DFT results

Calculations on F4 Li2 Zn1 (Fd3̄m) with PBEsol yield a volume of the conventional unit cell (Z = 8) of 571.2 Å³ and a volume per atom of 10.20 Å³. Calculations on Ge2 Ti3 Zr1 (Fmm2) with r2SCAN yield a cell volume of 412.3 Å³ and a number of atoms in the cell of 24. With HISS, we obtain for Bi3 In4 Sb1 (P4̄3m) a unit cell volume (8 atoms) of 293.7 Å³. Calculations on indium niobate (Cmmm) with PBEsol yield a cell volume (Z = 2) of 147.2 Å³ and a volume per atom of 12.26 Å³. Calculations on Nb2 Pd8 Ti1 (C2/m) with r2SCAN yield a volume of the unit cell (Z = 2) of 338.8 Å³. With MACE-MPA-0 (machine-learned potential), we obtain for magnesium metagermanate (Cm) a cell volume of 225.1 Å³ and a number of formula units Z of 4. With PBEsol, we obtain for MnRh6Cd5 (Cmmm) a unit cell volume of 374.2 Å³, a number of atoms in the cell of 24 and a volume per atom of 15.59 Å³. Calculations on KAgCO3 (Ibca) with r2SCAN yield a unit cell volume of 688.3 Å³ and a number of atoms in the cell of 48. Calculations on Cl8 In6 Sn1 (R3̄) with r2SCAN+rVV10 yield a unit cell volume (hexagonal axes, 45 atoms) of 1404 Å³. With MS1, we obtain for Ba2 Bi1 Pt4 Sn3 (P4̄m2) a cell volume (10 atoms) of 243.8 Å³. With r2SCAN, we obtain for Ag2MgGaF7 (Imma) a unit cell volume of 567.2 Å³ and a number of formula units Z of 4. With r2SCAN, we obtain for Ti2Nb3Mo3 (Pmm2) a unit cell volume (8 atoms) of 133.1 Å³. With MACE-MPA-0 (machine-learned potential), we obtain for VRu2Zn (P4/mmm) a volume of the unit cell of 54.70 Å³ and a number of atoms in the cell of 4. Calculations on Ga1 In3 Se4 (P3m1) with PBE+D3(BJ) yield a unit-cell volume (8 atoms) of 224.2 Å³ and a volume per atom of 28.02 Å³. With PBEsol, we obtain for Bi1 Cs1 Ga1 H1 (P3m1) a unit cell volume (Z = 1) of 116.0 Å³ and a volume per atom of 29.00 Å³. Calculations on Bi1 In1 Ni2 O6 (R3) with r2SCAN+U yield a unit cell volume (hexagonal axes) of 347.4 Å³ and a number of atoms in the cell of 30. With r2SCAN+rVV10, we obtain for F5 N1 O1 Sn1 (Cc) a unit-cell volume of 465.9 Å³ and a number of atoms in the cell of 32. Calculations on Cl1 O1 U1 (P4/nmm) with r2SCAN+U yield a unit-cell volume of 113.2 Å³, a number of atoms in the cell of 6 and a volume per atom of 18.87 Å³. With r2SCAN, we obtain for Y4AuAsSe2 (Cmmm) a unit cell volume of 392.9 Å³ and a number of formula units Z of 2. Calculations on Ir2 Nb1 O8 V1 (Cmm2) with r2SCAN yield a volume of the unit cell (Z = 2) of 259.2 Å³. With r2SCAN, we obtain for Ag3 Ca2 Sn1 (R3̄m) a unit cell volume (hexagonal axes) of 411.7 Å³ and a number of atoms in the cell of 18. Calculations on Cu2 Te3 Ti1 (C2/m) with PBEsol yield a unit-cell volume (24 atoms) of 537.4 Å³. With PBEsol, we obtain for KLiBeTe2 (P3m1) a volume of the conventional unit cell of 131.8 Å³, a number of formula units Z of 1 and a volume per atom of 26.35 Å³. Calculations on Co1 Fe1 Mn1 Sb1 (P2₁/m) with r2SCAN yield a cell volume V of 118.5 Å³ and a number of atoms in the cell of 8.